Simulation summary

Ca$_2$Rh$_4$Sn$_3$Ge (P-4m2) | r²SCAN | hyperbolic window width: 0.00 eV | ⟨ε$_2$^inter⟩ (800–2500 nm): 41
YAgAl (C2/m) | r²SCAN | hyperbolic window width: 0.00 eV | ⟨ε$_2$^inter⟩ (800–2500 nm): 37
SrCu$_2$AlSe$_4$ (I-42m) | r²SCAN | hyperbolic window width: 0.00 eV | ⟨ε$_2$^inter⟩ (800–2500 nm): 4.7
Sc$_6$RuIn$_2$ (P-62m) | r²SCAN | hyperbolic window width: 0.00 eV | ⟨ε$_2$^inter⟩ (800–2500 nm): 32
SrPdScSe$_3$ (Cmcm) | r²SCAN | hyperbolic window width: 0.00 eV | ⟨ε$_2$^inter⟩ (800–2500 nm): 5.5
rhombohedral Mg₂Pd₄AuTe (R3̄m) | r²SCAN | hyperbolic window width: 0.00 eV | ⟨ε$_2$^inter⟩ (800–2500 nm): 31
SrLa$_2$P (R-3m) | r2SCAN+rVV10 | hyperbolic window width: 0.00 eV | ⟨ε$_2$^inter⟩ (800–2500 nm): 25
La$_2$Cu$_2$Al (P4/mbm) | r²SCAN | hyperbolic window width: 0.00 eV | ⟨ε$_2$^inter⟩ (800–2500 nm): 43
Y$_2$Ir$_3$PtGe$_4$ (P-4m2) | r²SCAN | hyperbolic window width: 0.00 eV | ⟨ε$_2$^inter⟩ (800–2500 nm): 38
dinickel phosphide (Pnma) | r²SCAN | hyperbolic window width: 0.00 eV | ⟨ε$_2$^inter⟩ (800–2500 nm): 25
ZrNi$_2$B$_2$ (I4/mmm) | r²SCAN | hyperbolic window width: 0.00 eV | ⟨ε$_2$^inter⟩ (800–2500 nm): 45
Ca$_2$TaPt$_4$Ga$_3$ (P-4m2) | r²SCAN | hyperbolic window width: 0.00 eV | ⟨ε$_2$^inter⟩ (800–2500 nm): 35
Mg$_2$RhPt (P4/mmm) | r²SCAN | hyperbolic window width: 0.00 eV | ⟨ε$_2$^inter⟩ (800–2500 nm): 37
WCrRuPt (Pmmm) | r²SCAN | hyperbolic window width: 0.00 eV | ⟨ε$_2$^inter⟩ (800–2500 nm): 58
Sr$_5$In$_9$ (R-3m) | r²SCAN | hyperbolic window width: 0.00 eV | ⟨ε$_2$^inter⟩ (800–2500 nm): 42
bismuth monophosphide (C2/m) | r2SCAN+rVV10 | hyperbolic window width: 0.00 eV | ⟨ε$_2$^inter⟩ (800–2500 nm): 26
Ca$_3$MgPd$_8$ (R3m) | r²SCAN | hyperbolic window width: 0.00 eV | ⟨ε$_2$^inter⟩ (800–2500 nm): 40
CaPtSi$_3$ (I4mm) | r²SCAN | hyperbolic window width: 0.00 eV | ⟨ε$_2$^inter⟩ (800–2500 nm): 39
SrPd$_3$Si (P4/nmm) | r²SCAN | hyperbolic window width: 0.00 eV | ⟨ε$_2$^inter⟩ (800–2500 nm): 31
La$_4$PdAu$_3$ (Pmm2) | r²SCAN | hyperbolic window width: 0.00 eV | ⟨ε$_2$^inter⟩ (800–2500 nm): 33
La$_2$Au$_4$Zn$_3$Sn (P-4m2) | r²SCAN | hyperbolic window width: 0.00 eV | ⟨ε$_2$^inter⟩ (800–2500 nm): 45
Ca2Pd5Zn2Sb (P4/mbm) | r²SCAN | hyperbolic window width: 0.00 eV | ⟨ε$_2$^inter⟩ (800–2500 nm): 37
Zn (R-3m) | r²SCAN | hyperbolic window width: 0.00 eV | ⟨ε$_2$^inter⟩ (800–2500 nm): 7.9
Mg$_3$NiRh$_2$In$_3$ (P-62m) | r²SCAN | hyperbolic window width: 0.00 eV | ⟨ε$_2$^inter⟩ (800–2500 nm): 37